{"compound": "P63/mmc SrIn2P2(0001) on Fm-3m SrF2(111), fit 3", "method": "r²SCAN+rVV10 with HSE06 band edges", "VBM of the film relative to the substrate [eV]": 6.15, "CBM of the film relative to the substrate [eV]": -1.92}
{"compound": "BaMg₂P₂ (0001) on GaSb (111)B, lattice match 2", "method": "r²SCAN+rVV10 with HSE06 band edges", "VBM of the film relative to the substrate [eV]": -1.30, "CBM of the film relative to the substrate [eV]": -0.154}
{"compound": "FeAs₂ (101) on Ba₂SnO₄ (001)", "method": "r²SCAN+rVV10 with HSE06 band edges", "VBM of the film relative to the substrate [eV]": 2.67, "CBM of the film relative to the substrate [eV]": -0.432}
{"compound": "RuGe (110) on Si₂CN₄ (100)", "method": "r²SCAN+rVV10 with HSE06 band edges", "VBM of the film relative to the substrate [eV]": 2.23, "CBM of the film relative to the substrate [eV]": -2.99}
{"compound": "zinc-blende BN (100) on CrN (100)", "method": "r²SCAN+rVV10 with HSE06 band edges", "VBM of the film relative to the substrate [eV]": -0.618, "CBM of the film relative to the substrate [eV]": 3.56}
{"compound": "SrO (100) on MgAs₄ (100)", "method": "r²SCAN+rVV10 with HSE06 band edges", "VBM of the film relative to the substrate [eV]": -2.20, "CBM of the film relative to the substrate [eV]": 1.17}
{"compound": "SrO (100) on Ge (100)", "method": "r²SCAN+rVV10 with HSE06 band edges", "VBM of the film relative to the substrate [eV]": -2.44, "CBM of the film relative to the substrate [eV]": 1.66}
{"compound": "MgGeP₂ (001) on CdGeAs₂ (100)", "method": "r²SCAN+rVV10", "remark": "not checked against measurements", "VBM of the film relative to the substrate [eV]": -0.62, "CBM of the film relative to the substrate [eV]": 0.95}
{"compound": "TlBr (110) on RuSi (110)", "method": "r²SCAN+rVV10 with HSE06 band edges", "VBM of the film relative to the substrate [eV]": -1.22, "CBM of the film relative to the substrate [eV]": -0.0668}
{"compound": "BaSnO₃ (100) on t-HfO₂ (001)", "method": "r²SCAN+rVV10 with HSE06 band edges", "VBM of the film relative to the substrate [eV]": 0.938, "CBM of the film relative to the substrate [eV]": -2.78}
{"compound": "trigonal La₂O₃ (0001) on In₂Ge₂O₇ (110)", "method": "r²SCAN+rVV10 with HSE06 band edges", "VBM of the film relative to the substrate [eV]": 1.71, "CBM of the film relative to the substrate [eV]": 3.11}
{"compound": "ScF₃ (100) on DyCl₃ (001)", "method": "r²SCAN+rVV10 with HSE06 band edges", "remark": "4f levels left out", "VBM of the film relative to the substrate [eV]": -3.27, "CBM of the film relative to the substrate [eV]": 0.74}
{"compound": "AgInSe₂ (110) on AgAlTe₂ (110)", "method": "r²SCAN+rVV10", "remark": "not checked against measurements", "VBM of the film relative to the substrate [eV]": -0.28, "CBM of the film relative to the substrate [eV]": -1.52}
{"compound": "MgBr₂ (0001) on HgCdTe₂ (100) [zincblende (110)], lattice match 4", "method": "r²SCAN+rVV10 with HSE06 band edges", "VBM of the film relative to the substrate [eV]": -2.66, "CBM of the film relative to the substrate [eV]": 2.37}
{"compound": "ZnTe (110) on InGaSb₂ (100) [zincblende (110)], lattice match 2", "method": "r²SCAN+rVV10 with dielectric-dependent hybrid r²SCAN band edges", "remark": "not checked against measurements", "VBM of the film relative to the substrate [eV]": -0.97, "CBM of the film relative to the substrate [eV]": 1.27}
{"compound": "SrTa₂O₆ (101) on PbS (111)", "method": "r²SCAN+rVV10 with HSE06 band edges", "VBM of the film relative to the substrate [eV]": -3.12, "CBM of the film relative to the substrate [eV]": 1.24}
{"compound": "Na₃Sb (0001) on WSe₂ (0001)", "method": "r²SCAN+rVV10 with HSE06 band edges", "VBM of the film relative to the substrate [eV]": 1.14, "CBM of the film relative to the substrate [eV]": 0.611}
{"compound": "BeO (101̄0) on Rb₂CaH₄ (001)", "method": "r²SCAN+rVV10 with HSE06 band edges", "VBM of the film relative to the substrate [eV]": -1.15, "CBM of the film relative to the substrate [eV]": 4.02}
{"compound": "NaTlO₂ (101̄4) on Si (111)", "method": "r²SCAN+rVV10 with HSE06 band edges", "VBM of the film relative to the substrate [eV]": -1.88, "CBM of the film relative to the substrate [eV]": -1.17}
{"compound": "Te (101̄0) on AlInP₂ (001) [zincblende (100)]", "method": "r²SCAN+rVV10 with HSE06 band edges", "VBM of the film relative to the substrate [eV]": 1.26, "CBM of the film relative to the substrate [eV]": -0.517}
{"compound": "monoclinic HfO₂ (111̄) on YTaO₄ (111̄)", "method": "r²SCAN+rVV10 with HSE06 band edges", "VBM of the film relative to the substrate [eV]": 0.571, "CBM of the film relative to the substrate [eV]": 0.603}
{"compound": "monoclinic HfO₂ (111̄) on BiO₂ (111̄)", "method": "r²SCAN+rVV10 with HSE06 band edges", "VBM of the film relative to the substrate [eV]": -0.0350, "CBM of the film relative to the substrate [eV]": 3.32}
{"compound": "NdS₂ (100) on CaZrO₃ (010)", "method": "r²SCAN+rVV10 with HSE06 band edges", "remark": "4f levels left out", "VBM of the film relative to the substrate [eV]": 2.70, "CBM of the film relative to the substrate [eV]": -1.92}
{"compound": "TiS₃ (001) on KH (110)", "method": "r²SCAN+rVV10 with HSE06 band edges", "VBM of the film relative to the substrate [eV]": -0.13, "CBM of the film relative to the substrate [eV]": -3.55}
{"compound": "CeO₂ (110) on Zn₂V₂O₇ (021)", "method": "r²SCAN+rVV10 with HSE06 band edges", "VBM of the film relative to the substrate [eV]": -0.0841, "CBM of the film relative to the substrate [eV]": -0.0582}
{"compound": "RuSi (110) on SnO₂ (100)", "method": "r²SCAN+rVV10 with HSE06 band edges", "VBM of the film relative to the substrate [eV]": 3.02, "CBM of the film relative to the substrate [eV]": 0.864}
{"compound": "orthorhombic perovskite BaTiO₃ (100) on Cs₂O (101̄4)", "method": "r²SCAN+rVV10 with HSE06 band edges", "VBM of the film relative to the substrate [eV]": -1.09, "CBM of the film relative to the substrate [eV]": 0.162}
{"compound": "Er₂O₂Se (0001) on InVO₄ (010)", "method": "r²SCAN+rVV10 with HSE06 band edges", "remark": "4f levels left out", "VBM of the film relative to the substrate [eV]": 3.95, "CBM of the film relative to the substrate [eV]": 2.28}
{"compound": "P-3m1 CaI2(0001) on R-3m KNdTe2(0001)", "method": "r²SCAN+rVV10 with HSE06 band edges", "remark": "4f levels left out", "VBM of the film relative to the substrate [eV]": -4.10, "CBM of the film relative to the substrate [eV]": -1.41}
{"compound": "rhombohedral GeTe (112̄0) on BeO (112̄0)", "method": "r²SCAN+rVV10 with HSE06 band edges", "VBM of the film relative to the substrate [eV]": 3.77, "CBM of the film relative to the substrate [eV]": -5.12}
{"compound": "ZnSiAs₂ (100) on AlP (100), lattice match 2", "method": "r²SCAN+rVV10 with HSE06 band edges", "remark": "not checked against measurements", "VBM of the film relative to the substrate [eV]": 1.01, "CBM of the film relative to the substrate [eV]": 0.44}
{"compound": "AsS₂ (100) on AlF₃ (0001)", "method": "r²SCAN+rVV10 with HSE06 band edges", "VBM of the film relative to the substrate [eV]": 6.06, "CBM of the film relative to the substrate [eV]": -2.63}